Simulation summary

calcite-type gallium borate (01-12), outermost layer a half layer of BO, subsurface O by DFT (r2SCAN) => outer atoms move out from slab middle (B) -0.56 Å, outer atoms move out from slab middle (O) -0.16 Å
Fe2Sc3Si3 (100) (space group Cmcm, No. 63), outermost layer Fe2Sc3Si3, subsurface Fe2Sc3Si3 by DFT (r2SCAN) => outer atoms move out from slab middle (Fe) -0.02 Å
NiCu2F5 (100) (space group Cmcm, No. 63), outermost layer NiCu2F5, subsurface NiCu2F5 by DFT (r2SCAN) => outer atoms move out from slab middle (Cu) 0.02 Å, outer atoms move out from slab middle (Ni) -0.06 Å
RuSnS (001) (space group P21/c, No. 14), outermost layer Sn, subsurface S by DFT (r2SCAN) => outer atoms move out from slab middle (Sn) -0.35 Å
Y6Ge2Te3S (100) (space group C2/m, No. 12), outermost layer Y, subsurface GeTe by r2SCAN+rVV10 => outer atoms move out from slab middle (Y) -0.19 Å
Sn4Pd2CaSr (100) (space group Amm2, No. 38), outermost layer a half layer of SrPd, subsurface Sn by DFT (r2SCAN) => outer atoms move out from slab middle (Sr) -0.13 Å, outer atoms move out from slab middle (Pd) -0.77 Å
rock-salt SnTe (space group Fm-3m), (111) surface, ending in half a plane of Sn over Te by r2SCAN+rVV10 => outer atoms move out from slab middle (Sn) -0.34 Å
Sn2Cu2La3 (101) (space group Immm, No. 71), outermost layer a half layer of La, subsurface La and Sn by DFT (r2SCAN) => outer atoms move out from slab middle (La) -0.58 Å